Compound, Space group, System, Functional, "S (300 K, doping 1e+18 cm⁻³) [μV K⁻¹]", "S (300 K, doping 1e+19 cm⁻³) [μV K⁻¹]", "S (300 K, doping 1e+20 cm⁻³) [μV K⁻¹]", "S (300 K, doping 1e+21 cm⁻³) [μV K⁻¹]"
CaSi₂O₅, "P-1, triclinic", free holes, HSE06 + SOC, 678, 480, 284, 101